Simulation summary

| crystal | space group | case | functional | maximum drift velocity of electrons [10⁷ cm/s] | field at which electrons reach 90% of their maximum velocity [kV/cm] | mean velocity of electrons over their first 50 nm at 300 kV/cm [10⁷ cm/s] | electron mobility along the field by Monte Carlo [cm²/(V s)] |
|---|---|---|---|---|---|---|---|
| Sn3PbO8 | P2 | bands: hse06, direction: fastest, kelvin: 300, field: 300, length: 50 | ensemble Monte Carlo (on r2SCAN's valleys corrected by HSE06) | 2.86 | 170 | 3.28 | 450 |